First-principles data

- CoGa2O5 in Pnnm, no. 58: r2SCAN+U unit cell volume (32 atoms) 396.8 Å³
- Rb3KCu2P2 in Pm, no. 6: hybrid DFT (HSE06) cell volume V 231.7 Å³, number of formula units Z 1
- Y2ZnPtO6 in C2/m, no. 12: DFT (PBEsol) volume of the unit cell 234.7 Å³, number of formula units Z 2
- HfN in P63mc, no. 186: DFT (PBE) volume of the unit cell 58.70 Å³, number of formula units Z 2, volume per atom 14.68 Å³
- Dy3Ni19B10 in C2/m, no. 12: DFT (r2SCAN) cell volume (64 atoms) 646.4 Å³
- InGa2AlN2P2 in Pm, no. 6: WC cell volume V 132.0 Å³, number of atoms in the cell 8
- Ag in Fm-3m: GFN1-xTB (tight binding) conventional cell volume (4 atoms) 75.65 Å³
- Ca2ThBr6 in P21/m, no. 11: r2SCAN+rVV10 unit cell volume (Z = 2) 575.1 Å³
- Sc2Ge2S5 in P-3m1, no. 164: rev-vdW-DF2 unit cell volume 186.1 Å³, number of atoms in the cell 9
- Li2Cu2MgZnCr2O8 in P2/m: r2SCAN+U cell volume V (16 atoms) 147.0 Å³, volume per atom 9.190 Å³
- Cu2GaAlO4 in P-3m1, no. 164: DFT (PBE) cell volume V (8 atoms) 86.73 Å³
- In5As2Sb3 in R3m, no. 160: DFT (PBEsol) cell volume V (hexagonal axes) 962.0 Å³, number of formula units Z 3, volume per atom 32.07 Å³
- Fe3Si in Pm-3m, no. 221: DFT (PBE) unit-cell volume (Z = 1) 46.01 Å³
- Ca2Ta3NbRu6 in I4mm, no. 107: SevenNet-l3i5 (machine-learned potential) unit-cell volume (24 atoms) 417.6 Å³
- ZrMoTi6S16 in Immm, no. 71: GFN1-xTB (tight binding) (remark: doubtful: it relaxed to a cell whose proportions differ from the given one's by over 8%) volume of the unit cell 914.9 Å³, number of formula units Z 2
- Be4In5Ir3S16 in R-3m, no. 166: r2SCANh cell volume (hexagonal axes) 1539 Å³, number of formula units Z 3
- CuAu-type InGaP2: DFT (PBEsol) volume of the conventional unit cell 90.67 Å³, number of formula units Z 1, volume per atom 22.67 Å³
- Ag45Bi30As2 in P-1, no. 2: r2SCAN+rVV10 conventional cell volume (Z = 1) 1849 Å³, volume per atom 24.01 Å³
- WMoS3Se in P3m1, no. 156: GFN1-xTB (tight binding) (remark: doubtful: it relaxed to a cell whose proportions differ from the given one's by over 8%) unit cell volume 106.4 Å³, number of formula units Z 1
- LaSbTe in P4/nmm, no. 129: DFT (r2SCAN) cell volume (6 atoms) 189.5 Å³, volume per atom 31.58 Å³
- TiH2 in P42/mnm, no. 136: PET-OMAD-S (machine-learned potential) (remark: doubtful: it relaxed to a cell whose proportions differ from the given one's by over 8%) volume of the conventional unit cell (Z = 2) 46.30 Å³
- Ba5Ga5Ge in P-6m2, no. 187: DFT (PBEsol) unit cell volume 321.2 Å³, number of atoms in the cell 11
- gamma-CuI in F-43m, no. 216: DFT (PBE) unit-cell volume (8 atoms) 228.0 Å³
- SrZnGe2 in Cmcm: DFT (r2SCAN) unit cell volume 353.4 Å³, number of formula units Z 4, volume per atom 22.09 Å³
- LiCuSn2Te2Se in P63mc, no. 186: hybrid DFT (HSE06) unit cell volume (14 atoms) 355.7 Å³, volume per atom 25.41 Å³
- paraguanajuatite (Bi2Se3): r2SCAN+D4 conventional cell volume (hexagonal axes, 15 atoms) 440.4 Å³
- HfZrS4 in P21/m, no. 11: MACE-MPA-0 (machine-learned potential) cell volume V 246.8 Å³, number of formula units Z 2
- Ti4SiN3 in P63/mmc: r2SCAN+rVV10 unit-cell volume 173.3 Å³, number of formula units Z 2, volume per atom 10.83 Å³
- HfPt5As in P4/mmm, no. 123: DFT (r2SCAN) unit cell volume 115.8 Å³, number of formula units Z 1, volume per atom 16.54 Å³
- KCu3PtO6 in R-3m, no. 166: DFT (r2SCAN) volume of the conventional unit cell (hexagonal axes) 576.2 Å³, number of formula units Z 3
- Pd2AuCu3 in P4/mmm, no. 123: r2SCAN+SOC unit-cell volume (6 atoms) 81.47 Å³
- MgYIr4 in F-43m: HSE12s conventional cell volume 404.6 Å³, number of atoms in the cell 24